{"compound": "BaCaAlF7", "space_group": "P-421m", "method": "DFT (r2SCAN)", "cell volume V [Å³]": 298.6, "number of atoms in the cell": 20, "volume per atom [Å³]": 14.93}
{"compound": "Y3LaS4", "space_group": "Pm-3m", "method": "PET-OMAD-S (machine-learned potential)", "cell volume V [Å³]": 171.7, "number of formula units Z": 1}
{"compound": "LuB3H12", "space_group": "Fm-3c", "method": "DFT (r2SCAN)", "cell volume V (128 atoms) [Å³]": 1244}
{"compound": "USSe", "space_group": "Pnma", "method": "DFT (r2SCAN)", "cell volume V [Å³]": 267.6, "number of atoms in the cell": 12, "volume per atom [Å³]": 22.30}
{"compound": "CaP3", "space_group": "C2/m", "method": "DFT (r2SCAN)", "cell volume V (16 atoms) [Å³]": 328.5}
{"compound": "NiPtFeTa", "space_group": "P4mm", "method": "PET-OMat-S (machine-learned potential)", "cell volume V [Å³]": 56.46, "number of atoms in the cell": 4}
{"compound": "As4Sb4Se5STe6", "space_group": "P-1", "method": "PET-OMat-S+D3(BJ) (machine-learned potential)", "cell volume V [Å³]": 534.9, "number of formula units Z": 1}
{"compound": "Al8Fe4Mo", "space_group": "I4/mmm", "method": "DFT (r2SCAN)", "cell volume V [Å³]": 355.7, "number of atoms in the cell": 26, "volume per atom [Å³]": 13.68}
{"compound": "Al2Zn2Na", "space_group": "I4/mmm", "method": "PET-OMAD-S (machine-learned potential)", "cell volume V [Å³]": 190.1, "number of atoms in the cell": 10, "volume per atom [Å³]": 19.01}
{"compound": "NbZr5N5H2", "space_group": "P3m1", "method": "DFT (r2SCAN)", "cell volume V [Å³]": 145.6, "number of atoms in the cell": 13}
{"compound": "MgCaAsN3", "space_group": "P21", "method": "PET-OMat-S (machine-learned potential)", "cell volume V [Å³]": 166.1, "number of atoms in the cell": 12}
{"compound": "Zr2PbBaO6", "space_group": "Pmm2", "method": "MACE-MPA-0 (machine-learned potential)", "cell volume V (10 atoms) [Å³]": 153.5, "volume per atom [Å³]": 15.35}
{"compound": "Ag8Al3", "space_group": "C2/m", "method": "DFT (r2SCAN)", "cell volume V (22 atoms) [Å³]": 364.5}
{"compound": "ordered Hf0.75Ti0.25C", "space_group": "Cmmm", "method": "DFT (r2SCAN)", "cell volume V [Å³]": 191.0, "number of atoms in the cell": 16}
{"compound": "Ta4Cu2O11", "space_group": "P-1", "method": "DFT (r2SCAN)", "cell volume V (Z = 1) [Å³]": 210.8}
{"compound": "Al3Pd2IrY3", "space_group": "P-62m", "method": "DFT-PBEsol", "cell volume V (9 atoms) [Å³]": 172.9, "volume per atom [Å³]": 19.21}
{"compound": "Ag2MgSiTe4", "space_group": "I-42m", "method": "DFT-PBEsol", "cell volume V (16 atoms) [Å³]": 486.7, "volume per atom [Å³]": 30.42}
{"compound": "L12 Pt3Fe", "method": "DFT-PBEsol", "remark": "not the ground state", "cell volume V [Å³]": 57.34, "number of atoms in the cell": 4}
{"compound": "GaInPAs", "space_group": "P3m1", "method": "PET-OMat-S+D3(BJ) (machine-learned potential)", "cell volume V [Å³]": 97.03, "number of formula units Z": 1}
{"compound": "KMnS2O8", "space_group": "P-1", "method": "r²SCAN+U", "cell volume V [Å³]": 164.0, "number of atoms in the cell": 12}
{"compound": "V3B2O6", "space_group": "P-31c", "method": "hybrid DFT (HSE06)", "cell volume V [Å³]": 212.7, "number of atoms in the cell": 22}
{"compound": "MoAgCsO4", "space_group": "I-4", "method": "DFT (r2SCAN)", "cell volume V [Å³]": 308.4, "number of atoms in the cell": 14, "volume per atom [Å³]": 22.03}
{"compound": "PdCa2SrO5", "space_group": "Immm", "method": "DFT (r2SCAN)", "cell volume V [Å³]": 241.6, "number of atoms in the cell": 18}
{"compound": "ZnAg2Mg", "space_group": "Fm-3m", "method": "DFT-PBE", "cell volume V [Å³]": 274.4, "number of formula units Z": 4}
{"compound": "Sc4Y5", "space_group": "I4/mmm", "method": "DFT (r2SCAN)", "cell volume V (18 atoms) [Å³]": 535.1}
{"compound": "SnGe2S3Se3", "space_group": "P31m", "method": "PBE+D3(BJ)", "cell volume V [Å³]": 198.2, "number of formula units Z": 1, "volume per atom [Å³]": 22.02}
{"compound": "MgC2", "space_group": "P42/mnm", "method": "hybrid DFT (HSE06)", "cell volume V (6 atoms) [Å³]": 76.32}
{"compound": "delta-SnAu", "space_group": "P63/mmc", "method": "DFT-PBE", "cell volume V [Å³]": 96.46, "number of atoms in the cell": 4}
{"compound": "InAlTe2", "space_group": "I4/mcm", "method": "DFT (r2SCAN)", "cell volume V [Å³]": 500.8, "number of formula units Z": 4, "volume per atom [Å³]": 31.30}
{"compound": "CdGaAlSe3Te", "space_group": "P1", "method": "DFT (LDA)", "cell volume V (7 atoms) [Å³]": 183.6}
{"compound": "Na2SiTeO6", "space_group": "R3", "method": "DFT-PBEsol", "cell volume V (hexagonal axes, 30 atoms) [Å³]": 345.9, "volume per atom [Å³]": 11.53}
{"compound": "GaCoRhFe", "space_group": "F-43m", "method": "SevenNet-0 (machine-learned potential)", "cell volume V (16 atoms) [Å³]": 205.7, "volume per atom [Å³]": 12.86}